{"compound": "cesium oxotetrafluorovanadate(V) (CsVOF4)", "space_group": "Pnma, #62", "method": "r²SCAN", "unit cell volume [Å³]": 486.6, "number of formula units Z": 4}
{"compound": "AlWBa2O6", "space_group": "Fm-3m, #225", "method": "LAK", "conventional cell volume [Å³]": 510.7, "number of atoms in the cell": 40}
{"compound": "cesium tin iodide (CsSnI3)", "space_group": "Pnma, #62", "method": "r2SCAN+rVV10", "volume of the unit cell (20 atoms) [Å³]": 950.0, "volume per atom [Å³]": 47.50}
{"compound": "CoZrGe3", "space_group": "Pbcm, #57", "method": "r²SCAN", "unit cell volume [Å³]": 324.8, "number of formula units Z": 4}
{"compound": "MnGaGe", "space_group": "P4/nmm", "method": "HSE12s", "remark": "doubtful", "volume of the conventional unit cell (Z = 2) [Å³]": 110.3}
{"compound": "TlRbO2", "space_group": "R-3m, #166", "method": "r²SCAN", "cell volume V (hexagonal axes) [Å³]": 201.8, "number of atoms in the cell": 12}
{"compound": "Ir5Cr2V", "space_group": "Immm, #71", "method": "r²SCAN", "unit cell volume (16 atoms) [Å³]": 219.7}
{"compound": "Pb2Li2Te3", "space_group": "R-3m, #166", "method": "r²SCAN", "unit cell volume (hexagonal axes) [Å³]": 631.9, "number of formula units Z": 3}
{"compound": "VNb5O15", "space_group": "P-1, #2", "method": "r²SCAN", "volume of the unit cell (42 atoms) [Å³]": 493.9}
{"compound": "GeNb2SiSb2", "space_group": "P-4m2, #115", "method": "PBEsol", "conventional cell volume [Å³]": 109.6, "number of formula units Z": 1, "volume per atom [Å³]": 18.27}
{"compound": "TiZrN2", "space_group": "R-3m, #166", "method": "PET-OMAD-S (machine-learned potential)", "conventional cell volume (hexagonal axes) [Å³]": 126.5, "number of formula units Z": 3}
{"compound": "NbBiBa2O6", "space_group": "P4/mmm, #123", "method": "PBEsol", "cell volume [Å³]": 156.5, "number of atoms in the cell": 10}
{"compound": "NiW", "space_group": "R-3m, #166", "method": "EAM (force field)", "unit cell volume (hexagonal axes) [Å³]": 86.33, "number of atoms in the cell": 6, "volume per atom [Å³]": 14.39}
{"compound": "Pu3V2N6", "space_group": "I4/mmm", "method": "r²SCAN", "unit cell volume (Z = 2) [Å³]": 275.9}
{"compound": "La3SrSb4Te4", "space_group": "P4mm, #99", "method": "r2SCAN+rVV10", "unit cell volume (Z = 1) [Å³]": 376.9, "volume per atom [Å³]": 31.41}
{"compound": "Mo7Sc16PoO48", "space_group": "Fmmm, #69", "method": "r2SCANh", "volume of the conventional unit cell [Å³]": 3367, "number of atoms in the cell": 288}
{"compound": "barium hexafluorostannate (BaSnF6)", "space_group": "R-3m, #166", "method": "vdW-DF2", "volume of the unit cell (hexagonal axes) [Å³]": 386.5, "number of formula units Z": 3}
{"compound": "CaNaI3", "space_group": "Fddd, #70", "method": "r²SCAN", "unit cell volume [Å³]": 3185, "number of formula units Z": 16, "volume per atom [Å³]": 39.81}
{"compound": "Mg2Cu3Ge", "space_group": "P63/mmc", "method": "WC", "volume of the unit cell [Å³]": 174.2, "number of formula units Z": 2}
{"compound": "HfNi2Si", "space_group": "Pnma, #62", "method": "r²SCAN", "cell volume [Å³]": 213.1, "number of atoms in the cell": 16}
{"compound": "Ag2BaO2", "space_group": "I4_1/amd, #141", "method": "PET-OMat-S (machine-learned potential)", "cell volume [Å³]": 386.5, "number of formula units Z": 4}
{"compound": "Fe4S5", "space_group": "P4/n, #85", "method": "r2SCAN+rVV10", "unit-cell volume [Å³]": 361.6, "number of atoms in the cell": 18}
{"compound": "Tl3SCl", "space_group": "Pnma, #62", "method": "r2SCAN+rVV10", "unit cell volume (20 atoms) [Å³]": 585.2}
{"compound": "Ni12Ce2P7", "space_group": "P-6, #174", "method": "r²SCAN", "volume of the conventional unit cell [Å³]": 262.3, "number of formula units Z": 1}
{"compound": "In2PBi", "space_group": "R3m, #160", "method": "PET-MAD-S 1.6 (machine-learned potential)", "unit cell volume (hexagonal axes) [Å³]": 379.4, "number of atoms in the cell": 12, "volume per atom [Å³]": 31.61}
{"compound": "AlMg2", "space_group": "Fddd, #70", "method": "r²SCAN", "volume of the unit cell (Z = 16) [Å³]": 1016}
{"compound": "Hg4SSeTe2", "space_group": "R3m, #160", "method": "LDA", "volume of the unit cell (hexagonal axes) [Å³]": 732.3, "number of formula units Z": 3}
{"compound": "NaAlC2N4", "space_group": "R-3m, #166", "method": "HSE06", "unit cell volume (hexagonal axes) [Å³]": 257.3, "number of atoms in the cell": 24}
{"compound": "BaCaIn2Sn2", "space_group": "P-3m1", "method": "r²SCAN", "unit cell volume [Å³]": 194.6, "number of atoms in the cell": 6, "volume per atom [Å³]": 32.43}
{"compound": "VWTi2O8", "space_group": "Cmmm, #65", "method": "PBEsol", "remark": "not the ground state", "unit cell volume (Z = 2) [Å³]": 251.8}
{"compound": "Li3Zn", "space_group": "Pm-3m, #221", "method": "HSE06", "unit-cell volume [Å³]": 67.82, "number of atoms in the cell": 4, "volume per atom [Å³]": 16.95}
{"compound": "NaNSe3", "space_group": "R-3c, #167", "method": "revPBE", "remark": "doubtful: it relaxed to a cell whose proportions differ from the given one's by over 8%", "unit cell volume (hexagonal axes, 30 atoms) [Å³]": 861.2}